First-principles data

Formula; Space group; Case; Theory; Remark; Result
NiTa2Te2O10; P-1; -; r²SCAN+U and HSE06; -; "electronic permittivity 4.59; ionic permittivity 17.3; refractive index 2.14; birefringence 0.197; reflectance below the gap 0.132; electronic polarisability 24.5 Å³ per formula unit"
ZnMnGe2O6; P21/c; -; r²SCAN+U; -; "electron mass (at 25° from c) 0.32 m_e; electron mass (at 5° from [101]) 0.36 m_e; electron mass (along b) 0.37 m_e"
CaPd3Sn2; P6/mmm; -; DFT (r2SCAN); -; "mean Bader basin volume (Ca) 15.4 Å³; mean Bader basin volume (Pd) 22.4 Å³; mean Bader basin volume (Sn) 20.8 Å³"
Ti3Ta2NbCu3Ru3; Cmm2; -; PET-OMat-S (machine-learned potential); -; lowest optical phonon at the zone centre (negative if imaginary) 71.65 cm⁻¹
CaPbBr4; C2/m; -; r²SCAN+rVV10; -; "energy above hull 21 meV/atom; cohesive energy 3.53 eV/atom; density 4.65 g/cm³; formation energy with spin-orbit coupling -1.607 eV/atom"
CaPd3P16F48; R3m; -; r²SCAN+rVV10; -; volume 16 Å³/atom
Ti2CrCo(110) surface; Fm-3m; 6.3 Å film; DFT (r2SCAN); doubtful; computed band gap 0.0 eV
La3NiAl5; P-62m; -; DFT-PBEsol; -; "density of states within about 0.4 eV of the Fermi level 0.682 states/eV per atom; shear modulus (Hill average) 36.75 GPa; Young's modulus (Hill average) 93.13 GPa; elastic constant C11 97.70 GPa; elastic constant C12 47.41 GPa; elastic constant C13 51.56 GPa"
K2LiAlH6; R-3m; interstitial Al; DD-RSH-CAM; -; "transition level above valence band (+1/0) 3.84 eV; transition level below conduction band (+1/0) 1.32 eV; transition level above valence band (0/-1) 4.04 eV; transition level below conduction band (0/-1) 1.12 eV"
Bi2Te2O7; C2/m; +1% uniaxial strain along [100]; hybrid DFT (HSE06); -; computed band gap 3.7 eV
HoPS4; I41/acd; -; DFT (r2SCAN); -; "rms displacement at 298 K (Ho, c) 0.091 Å; rms displacement at 298 K (Ho, perpendicular to c) 0.101 Å; rms displacement at 298 K (P, c) 0.084 Å; rms displacement at 298 K (P, perpendicular to c) 0.094 Å; rms displacement at 298 K (S, c) 0.106 Å; rms displacement at 298 K (S, perpendicular to c) 0.112 Å"
TiIrAl2; -; (100)-oriented film, about 8 Å thick, with Pt for the outermost Al; DFT-PBEsol; -; computed band gap 0.0 eV
Bi3InS6; P21/m; -; r²SCAN+rVV10; -; "energy above hull 29 meV/atom; cohesive energy 3.38 eV/atom; density 6.31 g/cm³; formation energy with spin-orbit coupling -0.422 eV/atom"
InAl7N8; Cm; In-on-Al antisite, site 2a at 0.09 0 0.67, in equilibrium with the phases into which the crystal would decompose; r²SCAN with HSE06 band edges; -; formation energy with Fermi level in mid gap 0.28 eV
BiGaIr2S6; P21/m; Sn atom occupying a Bi lattice site, in the growth that favours it most; r²SCAN with HSE06 band edges; -; "formation energy with Fermi level at valence band top (charge 0) 0.77 eV; formation energy with Fermi level at valence band top (charge -1) 0.91 eV"
LuS (100) [Fm-3m] on top of Ca3WO6 (010) [P21/c]; -; -; r²SCAN+rVV10 with HSE06 band edges; this method failed a lab check: a barrier's change between two metals on one substrate; "electron barrier 0.22 eV; hole barrier 4.40 eV"
antifluorite Sr2Si(111) surface; -; Sr-terminated, with Si beneath; DFT (r2SCAN); -; outer atoms move out from slab middle (Sr) 0.01 Å
Mg2CdSc6In3; C2/m; +2.4% biaxial strain in the (100) plane; hybrid DFT (HSE06); -; lowest optical phonon at the zone centre (negative if imaginary) 55.57 cm⁻¹
cubic diamond (C); -; -; DFT (r2SCAN); -; distance to the next valence band 0.00 eV
Zr3SiO8; I-42m; -; DFT (r2SCAN); signs depend on the cell's orientation; "ions' part of the Pockels coefficient (r41) -2.19 pm/V; ions' part of the Pockels coefficient (r63) -1.16 pm/V"
Ba2GeS3F2; Pnma; at 600 K; DFT (r2SCAN); -; "cubic forces at classical thermal displacements percent of harmonic 28; four phonon percent of heat carrying phonons scattering 11; tunnelling percent of conductivity 15"
Tl2Sc2SnS6; C2/m; -; r²SCAN+rVV10; -; "hole mass (at 3° from the normal to the ab plane) 0.26 m_e; hole mass (at 3° from a) 1.0 m_e; hole mass (along b) 3.1 m_e"
amorphous Si0.8Sc0.2O1.63N0.18 on monolayer WS2; -; -; DFT (r2SCAN); "a learned potential made the glass; this method failed its lab check"; "insulator density 2.498 g/cm³; insulator's optical permittivity 2.560"
Ti2HgIBr3; Cm; -; DFT (r2SCAN); doubtful: the gap is so narrow that the bands may be inverted; mean electron mass 1.38 m_e